DFT results

1. Y2Rh3Ga5 (Ibam, no. 72): r²SCAN formation energy relative to the convex hull 0.0 meV per atom, crystal binding energy relative to isolated atoms 4.75 eV atom⁻¹, DOS at EF 0.37 per eV per atom, bare linear specific-heat coefficient γb 8.8 mJ/(mol K²), volumetric mass density 7.87 g/cm^3
2. Ti4VRh3 (I4/mmm, no. 139): r²SCAN formation energy relative to the convex hull 0.0 meV per atom, crystal binding energy relative to isolated atoms 5.65 eV atom⁻¹, DOS at EF 0.37 per eV per atom, bare linear specific-heat coefficient γb 6.96 mJ/(mol K²), volumetric mass density 7.85 g/cm^3
3. Ni3ZnB (Pmma): r²SCAN formation energy relative to the convex hull 81 meV per atom, crystal binding energy relative to isolated atoms 4.52 eV atom⁻¹, DOS at EF 0.40 per eV per atom, bare linear specific-heat coefficient γb 4.75 mJ/(mol K²), volumetric mass density 8.46 g/cm^3
4. Sc3ZnGa3 (C2/m, no. 12): r²SCAN formation energy relative to the convex hull 25 meV per atom, crystal binding energy relative to isolated atoms 3.78 eV atom⁻¹, DOS at EF 0.48 per eV per atom, bare linear specific-heat coefficient γb 7.98 mJ/(mol K²), volumetric mass density 5.16 g/cm^3
5. La4CuTe3 (P2/c, no. 13): r2SCAN+rVV10 formation energy relative to the convex hull 52 meV per atom, crystal binding energy relative to isolated atoms 4.94 eV atom⁻¹, DOS at EF 0.66 per eV per atom, bare linear specific-heat coefficient γb 12.40 mJ/(mol K²), volumetric mass density 6.40 g/cm^3, spin-orbit-corrected formation energy per atom -1.363 eV atom⁻¹
6. Ba3CuGa3 (C2/m): r²SCAN formation energy relative to the convex hull 88 meV per atom, crystal binding energy relative to isolated atoms 2.98 eV atom⁻¹, DOS at EF 0.57 per eV per atom, bare linear specific-heat coefficient γb 9.45 mJ/(mol K²), volumetric mass density 5.23 g/cm^3
7. Sc4Sb2O (I4/mmm): r²SCAN formation energy relative to the convex hull 89 meV per atom, crystal binding energy relative to isolated atoms 5.01 eV atom⁻¹, DOS at EF 0.53 per eV per atom, bare linear specific-heat coefficient γb 8.75 mJ/(mol K²), volumetric mass density 5.21 g/cm^3, spin-orbit-corrected formation energy per atom -1.570 eV atom⁻¹
8. BaAu4In2 (I4/mmm): r²SCAN formation energy relative to the convex hull 51 meV per atom, crystal binding energy relative to isolated atoms 3.42 eV atom⁻¹, DOS at EF 0.31 per eV per atom, bare linear specific-heat coefficient γb 5.18 mJ/(mol K²), volumetric mass density 12.18 g/cm^3, spin-orbit-corrected formation energy per atom -0.484 eV atom⁻¹
9. Y4Ru3Zn (P4/mmm, no. 123): r²SCAN formation energy relative to the convex hull 0.0 meV per atom, crystal binding energy relative to isolated atoms 4.97 eV atom⁻¹, DOS at EF 0.51 per eV per atom, bare linear specific-heat coefficient γb 9.52 mJ/(mol K²), volumetric mass density 7.45 g/cm^3
10. CuPd2PtO6 (Cmmm, no. 65): r2SCAN+U formation energy relative to the convex hull 31 meV per atom, DOS at EF 0.15 per eV per atom, bare linear specific-heat coefficient γb 3.5 mJ/(mol K²), volumetric mass density 8.54 g/cm^3, spin-orbit-corrected formation energy per atom -0.678 eV atom⁻¹
11. Mg6AgAu5 (Cmmm, no. 65): r²SCAN formation energy relative to the convex hull 1 meV per atom, crystal binding energy relative to isolated atoms 3.07 eV atom⁻¹, DOS at EF 0.26 per eV per atom, bare linear specific-heat coefficient γb 7.4 mJ/(mol K²), volumetric mass density 9.76 g/cm^3, spin-orbit-corrected formation energy per atom -0.559 eV atom⁻¹
12. La2CoAgN (P4/mmm, no. 123): r²SCAN formation energy relative to the convex hull 93 meV per atom, crystal binding energy relative to isolated atoms 4.68 eV atom⁻¹, DOS at EF 0.60 per eV per atom, bare linear specific-heat coefficient γb 7.05 mJ/(mol K²), volumetric mass density 7.37 g/cm^3
13. TiV2W (P4/mmm, no. 123): r²SCAN formation energy relative to the convex hull 46 meV per atom, crystal binding energy relative to isolated atoms 5.50 eV atom⁻¹, DOS at EF 0.84 per eV per atom, bare linear specific-heat coefficient γb 7.88 mJ/(mol K²), volumetric mass density 9.30 g/cm^3, spin-orbit-corrected formation energy per atom 0.003 eV atom⁻¹
14. FeRu6P4 (P-6m2): r²SCAN formation energy relative to the convex hull 64 meV per atom, crystal binding energy relative to isolated atoms 5.53 eV atom⁻¹, DOS at EF 0.36 per eV per atom, bare linear specific-heat coefficient γb 9.2 mJ/(mol K²), volumetric mass density 8.86 g/cm^3
15. Sr2AgZn2 (C2/m, no. 12): r²SCAN formation energy relative to the convex hull 27 meV per atom, crystal binding energy relative to isolated atoms 2.12 eV atom⁻¹, DOS at EF 0.63 per eV per atom, bare linear specific-heat coefficient γb 7.40 mJ/(mol K²), volumetric mass density 4.90 g/cm^3
16. Sr2Pt7In12 (P-6): r²SCAN formation energy relative to the convex hull 31 meV per atom, crystal binding energy relative to isolated atoms 4.11 eV atom⁻¹, DOS at EF 0.32 per eV per atom, bare linear specific-heat coefficient γb 15.5 mJ/(mol K²), volumetric mass density 10.64 g/cm^3, spin-orbit-corrected formation energy per atom -0.646 eV atom⁻¹